Simulation summary

[r²SCAN+SOC] MgZrZn2 (P4/mmm): cell volume = 70.73 Å³, number of atoms in the cell = 4